Simulation summary

Calculations on Mn4CoAl5 (P4/mmm) with GGA-PBEsol yield a current weighted mean free path at 300 K of 9.9 nm and a size of the currents spin polarisation of 0.0 %.